Simulation summary

Sr2CuGe2 [C2/m]
functional: PET-OMat-S (machine-learned potential)
frequency of the lowest Γ-point optical mode (negative values denote imaginary frequencies): 59.57 cm-1

Ti2WNi [Fm-3m, no. 225], +1% uniaxial strain along [001]
functional: MACE-MPA-0 (machine-learned potential)
frequency of the lowest Γ-point optical mode (negative values denote imaginary frequencies): 173.4 cm-1

Ti2Mn3Au [P6_3/mmc, no. 194]
functional: r²SCAN
frequency of the lowest Γ-point optical mode (negative values denote imaginary frequencies): 72.99 cm-1

LaCoP [I4_1md, no. 109]
functional: HSE
remark: doubtful: a missing or small moment may come from starting with too little spin, or none
frequency of the lowest Γ-point optical mode (negative values denote imaginary frequencies): 80.17 cm-1

LiAg4Cl5 [I4/m]
functional: r²SCAN
frequency of the lowest Γ-point optical mode (negative values denote imaginary frequencies): 14.86 cm-1

thortveitite-type indium pyrosilicate
functional: vdW-DF-cx
frequency of the lowest Γ-point optical mode (negative values denote imaginary frequencies): 91.00 cm-1

Ti3Te4 [R-3m, no. 166]
functional: r2SCAN+rVV10
frequency of the lowest Γ-point optical mode (negative values denote imaginary frequencies): 39.14 cm-1

Ba2LaAgF8 [I4/mmm, no. 139]
functional: r2SCAN+D4
frequency of the lowest Γ-point optical mode (negative values denote imaginary frequencies): 48.51 cm-1
average electronic part of the relative permittivity: 2.427
mean long-wavelength refractive index: 1.558
double refraction (n_e − n_o): 0.000

BeAg2GeTe3Se [P1], +1.5% biaxial strain in the (001) plane
functional: PET-OMAD-S (machine-learned potential)
frequency of the lowest Γ-point optical mode (negative values denote imaginary frequencies): 30.82 cm-1

HfSnSSe3 [P3m1, no. 156], at 1.5 GPa
functional: r2SCAN+rVV10
frequency of the lowest Γ-point optical mode (negative values denote imaginary frequencies): 25.87 cm-1

SnZnS2 [R-3m, no. 166]
functional: GGA-PBEsol
frequency of the lowest Γ-point optical mode (negative values denote imaginary frequencies): -34.71 cm-1

VCo3Al2 [P4/mmm, no. 123], on the lattice of ZrCo3Al2
functional: SevenNet-0 (machine-learned potential)
frequency of the lowest Γ-point optical mode (negative values denote imaginary frequencies): 82.14 cm-1

Al5As2Sb3 [R3m]
functional: r²SCAN
frequency of the lowest Γ-point optical mode (negative values denote imaginary frequencies): 42.54 cm-1

Y3Ru2Au [P4/mmm, no. 123], -1.5% uniaxial strain along [100]
functional: PET-OMAD-S (machine-learned potential)
frequency of the lowest Γ-point optical mode (negative values denote imaginary frequencies): 57.66 cm-1

Hg2Zn3S2Te3 [R3m], +3% shear strain between [1-100] and [11-20]
functional: PET-OMAD-S (machine-learned potential)
frequency of the lowest Γ-point optical mode (negative values denote imaginary frequencies): 17.05 cm-1

tetragonal molybdenum digermanide, +4.5% shear strain between [001] and [100]
functional: HSE12
frequency of the lowest Γ-point optical mode (negative values denote imaginary frequencies): 177.0 cm-1

Be3MgSeTe3 [R3m, no. 160], -2.4% uniaxial strain along [0001], other dimensions held
functional: PET-OMat-S (machine-learned potential)
frequency of the lowest Γ-point optical mode (negative values denote imaginary frequencies): 34.39 cm-1

SnSi3 [R-3m], +3% biaxial strain in the (0001) plane, other dimensions held
functional: r²SCAN
frequency of the lowest Γ-point optical mode (negative values denote imaginary frequencies): 53.30 cm-1

Mo2PtCo [Pmm2, no. 25]
functional: GGA-PBEsol
frequency of the lowest Γ-point optical mode (negative values denote imaginary frequencies): 126.3 cm-1

silver(I) perrhenate (AgReO4) [I4_1cd, no. 110]
functional: MACE-MPA-0+D3(BJ) (machine-learned potential)
frequency of the lowest Γ-point optical mode (negative values denote imaginary frequencies): 26.43 cm-1

KRhSe2 [R3m, no. 160], +3% biaxial strain in the (0001) plane, other dimensions held
functional: GGA-PBEsol
frequency of the lowest Γ-point optical mode (negative values denote imaginary frequencies): 86.96 cm-1

NbPd2 [Immm, no. 71], at 2 GPa
functional: GGA-PBEsol
frequency of the lowest Γ-point optical mode (negative values denote imaginary frequencies): 139.4 cm-1

Ba4Cu [Pm-3m, no. 221], on the lattice of Ba4Pt
functional: GGA-PBEsol
frequency of the lowest Γ-point optical mode (negative values denote imaginary frequencies): 38.17 cm-1

Ta2W4Mo [R-3m, no. 166]
functional: HSE12s
frequency of the lowest Γ-point optical mode (negative values denote imaginary frequencies): 138.5 cm-1